First-principles data

ordered Hg$_{0.5}$Cd$_{0.5}$Te (P3m1), $\mathrm{Va_{Cd}}$ center, at the chemical potential limit most favorable to the defect by r2SCAN+rVV10 with HSE06 band edges (remark: further charges may be stable) => formation energy (charge +4, Fermi level at VBM) 2.13 eV, formation energy (charge +3, Fermi level at VBM) 1.74 eV, formation energy (charge +2, Fermi level at VBM) 1.28 eV, formation energy (charge 0, Fermi level at VBM) 1.54 eV, formation energy (charge -1, Fermi level at VBM) 1.64 eV, formation energy (charge -2, Fermi level at VBM) 1.81 eV